DFT results

According to r²SCAN+D3(BJ), Cu2SiSe3 [Cc] has a calculated E_g (direct) of 0.695 eV.
At the HSE06 level, Ca2VAsO7 [Cm] (under uniaxial strain of +1% in the [100] direction) shows a calculated E_g (direct) of 5.415 eV.